r2SCAN predicts that tetragonal CePrSbO₂ in I4mm has an energy above the hull (EAH) of 0.0 meV per atom, a DOS(E_F) of 0.51 per eV per atom, a band-structure Sommerfeld coefficient γ_band of 6.00 mJ/(mol K²), a density ρ of 6.75 g/cc, a net magnetic moment excluding Pr 4f moments of 0.00 μB per formula unit and a formation enthalpy with spin-orbit coupling of -2.877 eV per atom.
r2SCAN predicts that Cr3CAs in Cmcm has an energy above the hull (EAH) of 57 meV per atom, a cohesive energy per atom of 4.30 eV per atom, a DOS(E_F) of 0.31 per eV per atom, a band-structure Sommerfeld coefficient γ_band of 3.60 mJ/(mol K²) and a density ρ of 6.41 g/cc.
r2SCAN gives orthorhombic Hf₃Ti₂In in Cmmm an energy above the hull (EAH) of 31 meV per atom, a cohesive energy per atom of 5.24 eV per atom, a DOS(E_F) of 0.66 per eV per atom, a band-structure Sommerfeld coefficient γ_band of 9.36 mJ/(mol K²), a density ρ of 10.02 g/cc and a formation enthalpy with spin-orbit coupling of -0.104 eV per atom.
r2SCAN gives hexagonal Zr₅Sb₄ in P6₃/mcm an energy above the hull (EAH) of 49 meV per atom, a cohesive energy per atom of 5.07 eV per atom, a DOS(E_F) of 0.70 per eV per atom, a band-structure Sommerfeld coefficient γ_band of 14.85 mJ/(mol K²), a density ρ of 7.82 g/cc and a formation enthalpy with spin-orbit coupling of -0.776 eV per atom.